According to DFT-r2SCAN, sodium copper selenide (NaCu6Se4) (R-3m) has an unscreened free-electron (Drude) plasma energy of 2.05 eV, a smallest principal value of unscreened ħω_p of 0.61 eV, an absorptance averaged over the solar spectrum in the opaque limit of 70 %, a visible light transmittance of a 10 nm film of 50 % and a mean imaginary part of the interband dielectric function from 800 to 2500 nm of 5.4.
According to DFT-r2SCAN, Sr2MgRh4Ga3 (P-4m2) has an unscreened free-electron (Drude) plasma energy of 3.21 eV, a smallest principal value of unscreened ħω_p of 2.57 eV, an energy of the lowest plasmon mode of 12.45 eV, a plasmonic figure of merit −ε′/ε″ at 633 nm of 0.30, an absorptance averaged over the solar spectrum in the opaque limit of 39 % and a visible light transmittance of a 10 nm film of 28 %.
According to DFT-r2SCAN, the Sc-Zr-Pd compound ScZrPd3 (C2/m) has an unscreened free-electron (Drude) plasma energy of 3.28 eV, a smallest principal value of unscreened ħω_p of 2.93 eV, an energy of the lowest plasmon mode of 10.44 eV, an absorptance averaged over the solar spectrum in the opaque limit of 48 %, a visible light transmittance of a 10 nm film of 35 % and a spectral width of the hyperbolic regime of 0.00 eV.
According to DFT-r2SCAN, Ca2LaSnO (P4/mmm) has an unscreened free-electron (Drude) plasma energy of 3.09 eV, a smallest principal value of unscreened ħω_p of 3.03 eV, an energy of the lowest plasmon mode of 8.51 eV, an absorptance averaged over the solar spectrum in the opaque limit of 60 %, a visible light transmittance of a 10 nm film of 37 % and a spectral width of the hyperbolic regime of 0.00 eV.
According to DFT-r2SCAN, ordered Mg0.5Zn2.5Ti2 (P4/mmm) has an unscreened free-electron (Drude) plasma energy of 4.18 eV, a smallest principal value of unscreened ħω_p of 2.43 eV, an energy of the lowest plasmon mode of 14.59 eV, a plasmonic figure of merit −ε′/ε″ at 633 nm of 0.01, an absorptance averaged over the solar spectrum in the opaque limit of 42 % and a visible light transmittance of a 10 nm film of 23 %.
At the DFT-r2SCAN level, strontium platinum copper arsenide (Sr2PtCu3As4) (P-4m2) shows an unscreened free-electron (Drude) plasma energy of 4.42 eV, a smallest principal value of unscreened ħω_p of 2.96 eV, an energy of the lowest plasmon mode of 14.75 eV, a plasmonic figure of merit −ε′/ε″ at 633 nm of 0.18, an absorptance averaged over the solar spectrum in the opaque limit of 43 % and a visible light transmittance of a 10 nm film of 53 %.
At the DFT-r2SCAN level, La3Au3Zn8 (C2/m) shows an unscreened free-electron (Drude) plasma energy of 3.40 eV, a smallest principal value of unscreened ħω_p of 2.54 eV, an energy of the lowest plasmon mode of 12.27 eV, a plasmonic figure of merit −ε′/ε″ at 633 nm of 0.33, an absorptance averaged over the solar spectrum in the opaque limit of 35 % and a visible light transmittance of a 10 nm film of 23 %.
At the r2SCAN+rVV10 level, the Sr-Au-Bi compound SrAu2Bi (Fm-3m) shows an unscreened free-electron (Drude) plasma energy of 6.06 eV, an energy of the lowest plasmon mode of 7.83 eV, a plasmonic figure of merit −ε′/ε″ at 633 nm of 1.0, an absorptance averaged over the solar spectrum in the opaque limit of 32 %, a visible light transmittance of a 10 nm film of 39 % and a mean imaginary part of the interband dielectric function from 800 to 2500 nm of 31.
According to DFT-r2SCAN, Pd9CuBi2 (P4/mmm) has an unscreened free-electron (Drude) plasma energy of 2.68 eV, a plasmonic figure of merit −ε′/ε″ at 633 nm of 0.28, an absorptance averaged over the solar spectrum in the opaque limit of 34 %, a visible light transmittance of a 10 nm film of 16 %, a spectral width of the hyperbolic regime of 0.00 eV and a mean imaginary part of the interband dielectric function from 800 to 2500 nm of 57.
According to r2SCAN+rVV10, rubidium gold oxide (Rb4AuO) (Cmcm) has an unscreened free-electron (Drude) plasma energy of 1.60 eV, a smallest principal value of unscreened ħω_p of 0.86 eV, an energy of the lowest plasmon mode of 6.15 eV, an absorptance averaged over the solar spectrum in the opaque limit of 78 %, a visible light transmittance of a 10 nm film of 90 % and a spectral width of the hyperbolic regime of 0.00 eV.
According to DFT-r2SCAN, SrCaZn2 (Pmc21) has an unscreened free-electron (Drude) plasma energy of 3.79 eV, a smallest principal value of unscreened ħω_p of 2.56 eV, an energy of the lowest plasmon mode of 9.97 eV, a plasmonic figure of merit −ε′/ε″ at 633 nm of 1.3, an absorptance averaged over the solar spectrum in the opaque limit of 29 % and a visible light transmittance of a 10 nm film of 49 %.
According to DFT-r2SCAN, B2Ca2Rh5Sb (P4/mbm) has an unscreened free-electron (Drude) plasma energy of 2.83 eV, a smallest principal value of unscreened ħω_p of 2.56 eV, an energy of the lowest plasmon mode of 12.73 eV, an absorptance averaged over the solar spectrum in the opaque limit of 49 %, a visible light transmittance of a 10 nm film of 26 % and a spectral width of the hyperbolic regime of 0.00 eV.
At the DFT-r2SCAN level, Ni6Be5B (Cmmm) shows an unscreened free-electron (Drude) plasma energy of 6.35 eV, a smallest principal value of unscreened ħω_p of 6.17 eV, an energy of the lowest plasmon mode of 17.79 eV, a plasmonic figure of merit −ε′/ε″ at 633 nm of 0.28, an absorptance averaged over the solar spectrum in the opaque limit of 34 % and a visible light transmittance of a 10 nm film of 30 %.
According to DFT-r2SCAN, the Ca-Mg-Pd compound Ca8MgPd2 (C2/m) has an unscreened free-electron (Drude) plasma energy of 2.84 eV, a smallest principal value of unscreened ħω_p of 2.64 eV, an energy of the lowest plasmon mode of 8.97 eV, a plasmonic figure of merit −ε′/ε″ at 633 nm of 1.5, an absorptance averaged over the solar spectrum in the opaque limit of 30 % and a visible light transmittance of a 10 nm film of 56 %.
According to r2SCAN+rVV10, silver nickel telluride (AgNiTe4) (P2/m) has an unscreened free-electron (Drude) plasma energy of 4.59 eV, a smallest principal value of unscreened ħω_p of 3.58 eV, an energy of the lowest plasmon mode of 17.12 eV, a plasmonic figure of merit −ε′/ε″ at 633 nm of 0.83, an absorptance averaged over the solar spectrum in the opaque limit of 29 % and a visible light transmittance of a 10 nm film of 24 %.
At the DFT-r2SCAN level, YZr5N4 (C2/m) shows an unscreened free-electron (Drude) plasma energy of 3.13 eV, a smallest principal value of unscreened ħω_p of 2.19 eV, an energy of the lowest plasmon mode of 15.13 eV, a plasmonic figure of merit −ε′/ε″ at 633 nm of 0.01, an absorptance averaged over the solar spectrum in the opaque limit of 47 % and a visible light transmittance of a 10 nm film of 29 %.